Calculated properties

- TiNb3C2As2 [P3m1]: r2SCAN bulk resistivity times mean free path along the axis where the product is largest 19.9 ×10⁻¹⁶ Ω m²
- KLi6PtO6 [R-3m]: r2SCAN magnetic Curie temperature 125 K, molecular-field ordering temperature 179 K, asymptotic Curie temperature 179 K, spin-wave bandwidth 197 meV
- Ti3Nb3W2O16 [C2/m]: optB86b-vdW average volume per atom 11 Å3/atom
- Ti3Ir2Ge3 [P-62m]: r2SCAN average DOS within approximately ±0.2 eV of the Fermi level 0.690 states/eV per atom
- CsTlMn2Cl6 [C2/c]: r2SCAN+U+rVV10 closest Mn–Cl contact distance 2.32 angstrom, closest Tl–Cl contact distance 3.08 angstrom, closest Cs–Cl contact distance 3.45 angstrom
- CePt2GeSi [P4/nmm]: r2SCAN E_form -1.1 eV atom⁻¹
- C12H16Cs2N12O16Zn [C2/m]: r2SCAN+rVV10 (remark: elastically unstable) ρ 2.48 g/cm3
- CuSbTe [Pnma]: r2SCAN ρ 6.09 g/cm3, energy above the convex hull of competing phases -8 meV per atom, cohesive energy of the solid 2.98 eV atom⁻¹
- Co3O4 [Fd-3m]: MS2 elastic stiffness coefficient c33 312 GPa, elastic stiffness coefficient c44 109 GPa, elastic stiffness coefficient c66 109 GPa
- YIn3S6 [P21/m], p-type transport: r2SCAN with spin–orbit coupling Seebeck coefficient (1e+18 cm⁻³ doping, 300 K) 610 uV/K, Seebeck coefficient (1e+19 cm⁻³ doping, 300 K) 412 uV/K, Seebeck coefficient (1e+20 cm⁻³ doping, 300 K) 219 uV/K, Seebeck coefficient (1e+21 cm⁻³ doping, 300 K) 49 uV/K
- WAlSi [P3212]: r2SCAN Drude plasma frequency 3.17 eV, root-mean-square Fermi velocity 3.28 ×10⁵ m/s, ρ·λ 18.0 ×10⁻¹⁶ Ω m², smallest intraband plasma frequency 2.58 eV, maximum plasma energy ħω_p 4.10 eV, resistivity–mean free path product along the best axis 12.0 ×10⁻¹⁶ Ω m²
- CuRhF6 [P-31c]: r2SCAN VB effective density of states at 300 K 1.8e+20 cm⁻³, energy offset ΔE to the next same-spin valence band 0.00 eV, splitting between the highest spin-up and highest spin-down valence states 0.30 eV
- Cu2ZnAlS4 [I-42m]: r2SCAN bulk resistivity times mean free path along the axis where the product is largest 85.3 ×10⁻¹⁶ Ω m²
- Ca2BiF2 [I4/mmm]: r2SCAN closest Ca–F contact distance 2.32 angstrom, closest Ca–Bi contact distance 3.45 angstrom
- BaGe2O5 [Cmce]: r2SCAN energy separation between the two highest valence bands 0.00 eV
- Ba2Zn3Al5 [P-4m2]: r2SCAN electric field gradient Vzz at Ba 3.29 ×10²¹ V/m², barium electric field gradient (EFG) asymmetry parameter 0.18, magnitude of the Ba quadrupole coupling constant 18.8 MHz, highest NQR transition frequency for Ba 9.44 MHz
- Ca3BN3 [P4/mmm], Fe incorporated on the Ca sublattice (Fe_Ca), Wyckoff position 1a at (0, 0, 0), chemical potentials most favourable to the defect: r2SCAN with HSE06 band edges formation energy with the Fermi level at midgap 2.01 eV
- NbTe4(100)/hexagonal CdSe(10-10) stack: r2SCAN+rVV10 shortest distance across the interface 2.88 angstrom, interface dipole Δ -0.42 eV
- barium superoxide [P21/c]: r2SCAN energy above hull (E_hull) 57 meV per atom, cohesive energy of the solid 3.89 eV atom⁻¹, ρ 3.94 g/cm3
- MgTi3Cu4 [R-3m]: vdW-DF-C09 computed energy gap 0.0 eV
- Sc2Co4MgZn [Amm2]: HISS average volume per atom 13 Å3/atom
- CaCu2O4 [Pmna], (001) facet, terminated by half a plane of O, with Cu beneath, from the bulk band edges: HSE06 conduction band minimum below the vacuum level 5.6 eV
- HfPd7Ga2 [I4/mmm]: r2SCAN electric field gradient Vzz at Hf -3.58 ×10²¹ V/m², hafnium electric field gradient (EFG) asymmetry parameter 0.00, magnitude of the Hf quadrupole coupling constant 292 MHz, highest NQR transition frequency for Hf 62.5 MHz, electric field gradient Vzz at Ga -0.97 ×10²¹ V/m², gallium electric field gradient (EFG) asymmetry parameter 0.00
- TiPdSn [P63/mmc]: r2SCAN magnetic moment per atom 0.0 μB/atom
- ZrRhPdAu [Pmmm], uniaxial strain ∥ [010]: +1.6%, transverse dimensions constant: r2SCAN lowest optical-branch frequency at the BZ center (negative for an imaginary mode) 108.9 cm⁻¹
- CaGaGe [P63/mmc]: r2SCAN EPC constant λ 0.84, share of the total EPC constant due to the three lowest-frequency phonon branches 66 %, superconducting critical temperature Tc 3.6 K, Tc^aniso 4.4 K, McMillan Tc 4.0 K, Tc^AD 4.1 K
- TaMnPd2 [I4/mmm]: WC (remark: not the ground state) average DOS within approximately ±0.2 eV of the Fermi level 0.647 states/eV per atom, average Fermi velocity 4.339 10⁵ m/s, spin polarisation near the Fermi level -43.88 %, maximum site-projected spin moment 2.749 Bohr magnetons
- Ba3Zn2Bi4 [C2/m]: r2SCAN+rVV10 optical absorption per unit volume of a small spherical particle in water between 400 and 700 nm 9.6 μm²/μm³, optical absorption per unit volume of a small spherical particle in water between 700 and 1350 nm 2.1 μm²/μm³
- Sr2Ag3In [Cm]: r2SCAN elastic stiffness constant C11 60.3 GPa, elastic stiffness constant C12 36.7 GPa, elastic stiffness constant C13 26.8 GPa, elastic stiffness constant C22 68.2 GPa, elastic stiffness constant C23 44.4 GPa, elastic stiffness constant C33 59.9 GPa
- SnP4O12 [Pbcn], (110) facet: r2SCAN (remark: perhaps lowered by a distortion) surface energy per unit area 0.7 J/m^2
- ThO2(110)/Ge(110) stack, lattice match 2: r2SCAN+rVV10 work of separation 1.28 J/m^2, shortest distance across the interface 1.93 angstrom, interface dipole Δ -3.03 eV
- Ni3Pt2Au [P4/mmm]: r2SCAN modulus of the Pt atomic spin moment with SO coupling 0.37 Bohr magnetons, net spin moment μS from a spin-orbit calculation 3.15 μB per formula unit